First-principles data

NbTaInC (P-3m1) by r2SCAN meta-GGA -> unit-cell volume (Z = 2) 125.3 Å³
B19 MgCd by r2SCAN meta-GGA -> volume of the conventional unit cell 83.32 Å³, number of formula units Z 2
BeS (Fm-3m) by PET-OMAD-S+D3(BJ) (machine-learned potential) -> cell volume V (8 atoms) 94.16 Å³, volume per atom 11.77 Å³
Sn2Pb3CGe4 (Imm2) by DFT (PBEsol) -> volume of the unit cell 547.5 Å³, number of atoms in the cell 20